Computed values

Crystal, Case, Theory, Remark, Result
fcc Cu(100)/hexagonal CuAlO2(10-10) interface, -, r2SCAN+rVV10 with HSE06 band edges, this method failed a lab check: a barrier's change between two metals on one substrate, E_c − E_F at the interface 1.26 eV; E_F − E_v at the interface 2.24 eV
I4/mcm W5Si3(110) on Pnma SrV2O6(001), -, r2SCAN+rVV10 with HSE06 band edges, this method failed a lab check: a barrier's change between two metals on one substrate, E_c − E_F at the interface 0.61 eV; E_F − E_v at the interface 3.59 eV
"BaSi6/Si(001) metal-semiconductor junction, with Ga segregated at the interface", -, r2SCAN with HSE06 band edges, this method failed its lab check, E_c − E_F at the interface 0.61 eV; E_F − E_v at the interface 0.51 eV
CsCl-type TiTc(111)/rhombohedral YOF(0001) interface, -, r2SCAN+rVV10 with HSE06 band edges, this method failed a lab check: a barrier's change between two metals on one substrate, E_c − E_F at the interface 2.54 eV; E_F − E_v at the interface 4.12 eV
HfSi2/InGaAs2(110) metal-semiconductor junction, -, r2SCAN with HSE06 band edges, this method failed a lab check: a barrier's change between two contacts on one III–V crystal; this method failed a lab check: a barrier's change between two nitrides or other such compounds on Si or Ge, E_c − E_F at the interface 0.11 eV; E_F − E_v at the interface 0.41 eV
YIn/CdTe(001) metal-semiconductor junction, -, r2SCAN with HSE06 band edges, this method failed its lab check, E_c − E_F at the interface -0.20 eV; E_F − E_v at the interface 1.45 eV
Zr2Ni/AlGaN2(000-1) metal-semiconductor junction, -, r2SCAN with HSE06 band edges, this method failed its lab check, E_c − E_F at the interface 1.68 eV; E_F − E_v at the interface 2.50 eV
Sc3Si5(11-20)/Si(001) contact with Se dopant atoms on interfacial Si sites, 1.12×10¹⁴ atoms/cm², r2SCAN, an idealized interface; this method failed its lab check, "barrier height for electrons (Φ_B,n) 0.09 eV; barrier height for hole injection from the contact 0.68 eV"
interface between Mo(110) and LiF(110) (rock salt type), -, r2SCAN+rVV10 with HSE06 band edges, -, E_c − E_F at the interface 5.15 eV
"Zr5Si3/Si(111) metal-semiconductor junction, with Sn segregated at the interface", -, r2SCAN with HSE06 band edges, this method failed its lab check, E_c − E_F at the interface 0.35 eV; E_F − E_v at the interface 0.77 eV
hexagonal Zr(0001)/palmierite-type Sr3V2O8(0001) interface, -, r2SCAN+rVV10 with HSE06 band edges, this method failed a lab check: a barrier's change between two metals on one substrate, E_c − E_F at the interface 0.65 eV; E_F − E_v at the interface 4.58 eV
Pm-3m AuZn(100) on R3c ZnSnO3(11-20), -, r2SCAN+rVV10 with HSE06 band edges, this method failed a lab check: a barrier's change between two metals on one substrate, E_c − E_F at the interface -0.24 eV; E_F − E_v at the interface 3.39 eV